Task: estimate the r²SCAN result for Zr2Pd2Au (No. 63).
Answer: volume of the conventional unit cell (Z = 4) 366.4 Å³ and volume per atom 18.32 Å³

Task: estimate the r²SCAN result for Na3ZnH5 (No. 140).
Answer: volume of the conventional unit cell (36 atoms) 441.0 Å³

Task: estimate the HSE06+D3 result for BiAuOSe (No. 67).
Answer: volume of the conventional unit cell (16 atoms) 297.9 Å³

Q: What does EAM (force field) give for NiAgCu2 (No. 119)?
A: The volume of the conventional unit cell is 106.5 Å³ and the number of formula units Z is 2.